Task: estimate the r2SCAN+rVV10 result for Rb2Te (110) on a BAs (110) substrate.
Answer: ideal work of separation (W_sep) 0.585 J/m2, shortest film–substrate distance 2.41 angstrom and interface dipole -2.38 eV

Task: estimate the r2SCAN+rVV10 result for BaF2 (111) on a cubic ZnS (111)A substrate, coincidence cell 2.
Answer: ideal work of separation (W_sep) 0.591 J/m2, shortest film–substrate distance 2.15 angstrom and interface dipole -1.24 eV

Q: What does r2SCAN+rVV10 give for ScSi (001) on a Sb (0001) substrate?
A: The ideal work of separation (W_sep) is 0.87 J/m2, the shortest film–substrate distance is 2.62 angstrom and the contact potential difference Φ(ScSi) − Φ(Sb) is -0.59 eV.

Task: estimate the r2SCAN+rVV10 result for MoP2 (010) on a NbB (010) substrate.
Answer: ideal work of separation (W_sep) 3.62 J/m2, shortest film–substrate distance 2.01 angstrom and contact potential difference Φ(MoP2) − Φ(NbB) 0.873 eV

Q: What does r2SCAN+rVV10 give for NiGe (101) on a Pt2Si3 (0001) substrate?
A: The ideal work of separation (W_sep) is 2.75 J/m2, the shortest film–substrate distance is 2.23 angstrom and the contact potential difference Φ(NiGe) − Φ(Pt2Si3) is 0.37 eV.

Task: estimate the r2SCAN+rVV10 result for Ca (111) on a Pt6Si5 (001) substrate.
Answer: ideal work of separation (W_sep) 2.59 J/m2, shortest film–substrate distance 2.77 angstrom and contact potential difference Φ(Ca) − Φ(Pt6Si5) -2.28 eV

Q: What does r2SCAN+rVV10 give for GaP (110) on a SrTiO3 (110) substrate, coincidence cell 3?
A: The ideal work of separation (W_sep) is 0.730 J/m2, the shortest film–substrate distance is 1.62 angstrom and the interface dipole is 0.293 eV.

Task: estimate the r2SCAN+rVV10 result for InP (110) on a cubic La2O3 (110) substrate.
Answer: ideal work of separation (W_sep) 1.24 J/m2, shortest film–substrate distance 2.14 angstrom and interface dipole 2.89 eV

Task: estimate the r2SCAN+rVV10 result for Cu15Si4 (110) on a fcc Co (110) substrate.
Answer: ideal work of separation (W_sep) 4.25 J/m2, shortest film–substrate distance 2.35 angstrom and contact potential difference Φ(Cu15Si4) − Φ(Co) -0.13 eV

Task: estimate the r2SCAN+rVV10 result for MgH2 (100) on an Ag2SiS3 (001) substrate.
Answer: ideal work of separation (W_sep) 0.650 J/m2, shortest film–substrate distance 1.80 angstrom and interface dipole -0.226 eV

Task: estimate the r2SCAN+rVV10 result for ScAlN2 (110) [wurtzite (10-10)] on a Si (110) substrate, coincidence cell 2.
Answer: ideal work of separation (W_sep) 2.12 J/m2, shortest film–substrate distance 1.80 angstrom and interface dipole -2.43 eV

Q: What does r2SCAN+rVV10 give for NaLuS2 (10-14) on a Bi2Se3O10 (100) substrate?
A: The ideal work of separation (W_sep) is 0.746 J/m2, the shortest film–substrate distance is 2.22 angstrom and the interface dipole is -1.38 eV.

Task: estimate the r2SCAN+rVV10 result for In (110) on a monoclinic MoTe2 (001) substrate.
Answer: ideal work of separation (W_sep) 0.499 J/m2, shortest film–substrate distance 3.06 angstrom and contact potential difference Φ(In) − Φ(MoTe2) -0.642 eV

Q: What does r2SCAN+rVV10 give for Hf (10-10) on a Ba2ZrS4 (001) substrate (remark: this method failed a lab check: work of separation)?
A: The ideal work of separation (W_sep) is 1.81 J/m2.

Task: estimate the r2SCAN+rVV10 result for FePt (101) on a TmMg (111) substrate.
Answer: ideal work of separation (W_sep) 3.23 J/m2, shortest film–substrate distance 2.68 angstrom and contact potential difference Φ(FePt) − Φ(TmMg) 1.91 eV

Task: estimate the r2SCAN+rVV10 result for Fm-3m Pt(100) on P-4m2 AlInAs2(001) [zincblende (100)] (remark: this method failed a lab check: work of separation).
Answer: ideal work of separation (W_sep) 2.42 J/m2

Task: estimate the r2SCAN+rVV10 result for CdF2 (110) on a CuBSe2 (103) substrate, coincidence cell 3.
Answer: ideal work of separation (W_sep) 0.526 J/m2, shortest film–substrate distance 2.07 angstrom and interface dipole -0.489 eV

Q: What does r2SCAN+rVV10 give for In (110) on a LaBr3 (10-10) substrate (remark: this method failed a lab check: work of separation)?
A: The ideal work of separation (W_sep) is 0.205 J/m2.

Q: What does r2SCAN+rVV10 give for InGa3N4 (010) [wurtzite (11-20)] on a Si (110) substrate, coincidence cell 2?
A: The ideal work of separation (W_sep) is 2.49 J/m2, the shortest film–substrate distance is 1.76 angstrom and the interface dipole is -0.899 eV.

Q: What does r2SCAN+rVV10 give for RbCl (110) on a CaPtF6 (01-12) substrate?
A: The ideal work of separation (W_sep) is 0.481 J/m2, the shortest film–substrate distance is 2.67 angstrom and the interface dipole is -1.29 eV.

Q: What does r2SCAN+rVV10 give for ZrS2 (0001) on a Ca2Pt3O8 (0001) substrate?
A: The ideal work of separation (W_sep) is 0.58 J/m2, the shortest film–substrate distance is 3.02 angstrom and the interface dipole is 2.41 eV.

Task: estimate the r2SCAN+rVV10 result for Pt3Te4 (0001) on a TiSi (210) substrate.
Answer: ideal work of separation (W_sep) 1.10 J/m2, shortest film–substrate distance 2.62 angstrom and contact potential difference Φ(Pt3Te4) − Φ(TiSi) 0.34 eV

Q: What does r2SCAN+rVV10 give for Gd2Ti2O7 (110) on a BaSnO3 (110) substrate?
A: The ideal work of separation (W_sep) is 1.44 J/m2, the shortest film–substrate distance is 1.82 angstrom and the interface dipole is -0.622 eV.

Q: What does r2SCAN+rVV10 give for Mg2NF (001) on a t-ZrO2 (001) substrate?
A: The ideal work of separation (W_sep) is 0.84 J/m2, the shortest film–substrate distance is 2.05 angstrom and the interface dipole is -0.57 eV.